Hf₂Mn₃Ga in R3̄m, no. 166 / LDA / unit-cell volume (hexagonal axes, Z = 3) 245.6 Å³
Gd₂Au₇AlP₃ in I4̄m2, no. 119 / PBE+U / unit cell volume (Z = 2) 506.2 Å³ / volume per atom 19.47 Å³